DFT results

Within DFT-LDA, GaAl2Sb3 [P3m1] is found to have a volume of the conventional unit cell (6 atoms) of 169.1 Å³ and a volume per atom of 28.18 Å³. C22I14 [C2/m] was studied in r2SCAN+D3(BJ), where its unit-cell volume equals 1753 Å³ and its number of formula units Z equals 2. NbSeF2 [P-1] was studied in r2SCAN+rVV10, where its conventional cell volume equals 1534 Å³ and its number of formula units Z equals 20. Within GGA-PBEsol, Li2AgBiF6 [R3] is found to have a cell volume V (hexagonal axes, 30 atoms) of 360.1 Å³.